DFT results

| Crystal | Symmetry | Method | Cell volume per atom [Å³/atom] |
|---|---|---|---|
| FeCr2Se4 | No. 12 | r2SCAN | 19.4 |